When Sc6MgFe2 in Immm is calculated with r²SCAN, the magnetisation is 0.11 T and the spin polarisation at Fermi level is -12 %.
We ran r²SCAN+rVV10 on La6Co2Ir in P-31m and found that its magnetisation is 0.021 T and its spin polarisation at Fermi level is 8 %.
We ran r²SCAN+U on Ga3Pu(BO3)4 in C2 and found that its magnetisation is 0.30 T.
We ran r²SCAN on Sc6PdSb2 in P-62m and found that its magnetisation is 0.26 T and its spin polarisation at Fermi level is 30 %.